HSE predicts that ZnBeS2 [Cm] has a total spin moment of 0.00 μB per formula unit.
r²SCAN gives Ba2PtH6 [Cmce] a total spin moment per formula unit of 0.00 μB.
GGA-PBEsol gives Zr2ON2 [Pnma] a total magnetic moment of 0.00 μB/formula unit.
r²SCAN gives V5Ru2Pt3 [P2/m] a total magnetic moment of 0.22 μB/formula unit.
r²SCAN gives K4LiIO6 [C2/m] a magnetic moment of 0.00 μB per formula unit.
r²SCAN predicts that SmBi2O4Cl [P4/mmm] (remark: 4f moments left out) has a net moment of 0.00 μB/formula unit.
r²SCAN+U gives BaMgCrF7 [P21/c] (remark: the magnetic order is undecided) a net magnetic moment per formula unit of 3.0 μB.
r²SCAN+rVV10 gives RbLa2ThSb2Te2 [R-3m] a total magnetic moment of 0.00 μB/formula unit.
r²SCAN gives FeCo3Ni3 [P63/m] a total spin moment of 10.12 μB/formula unit.
r²SCAN predicts that HoHfGe [P4/nmm] (remark: 4f moments left out) has a magnetic moment of 0.00 μB per formula unit.
r²SCAN+rVV10 gives BaSbI [P21/m] a total spin moment of 0.00 μB per formula unit.
GGA-PBEsol gives MnIrZn4 [Immm] (remark: not the ground state) a net magnetic moment of 3.80 μB per formula unit.
r²SCAN gives Be7GeN6 [R-3m] a total spin moment of 0.00 μB per formula unit.
B3LYP predicts that Cr5Ge3 [I4/mcm] (remark: in its own antiferromagnetic order) has a net magnetic moment of 0.00 μB/formula unit.
r²SCAN gives LuTi3(BO3)4 [R32] a total spin moment of 3.0 μB/formula unit.
GGA-PBEsol predicts that C14 ZrMn2 [P63/mmc] (remark: other calculations of this phase find no net moment) has a magnetic moment of 1.01 μB per formula unit.